Computed values

compound; space group; method; result
cadmium telluride; -; r2SCAN meta-GGA; "volume of the unit cell 282.0 Å³; number of formula units Z 4"
CoAgInSb; P2/m; r2SCAN meta-GGA; cell volume V (Z = 2) 157.9 Å³
La3AuSi3; C2/m; r2SCAN meta-GGA; "unit cell volume 698.3 Å³; number of formula units Z 4"
Co2AlSi; Fm-3m; r2SCAN meta-GGA; "cell volume 172.8 Å³; number of formula units Z 4"
Ba2Sc2O5; P4/mmm; r2SCAN meta-GGA; cell volume (Z = 1) 141.9 Å³
RhCu5; P2/m; DFT (PBEsol); unit-cell volume (Z = 1) 70.75 Å³
Na2TaNbO6; Fm-3m; DFT (PBEsol); "cell volume 491.5 Å³; number of formula units Z 4; volume per atom 12.29 Å³"
Au3Cd; Pm-3m; MS-B86bl; "unit-cell volume (Z = 1) 70.88 Å³; volume per atom 17.72 Å³"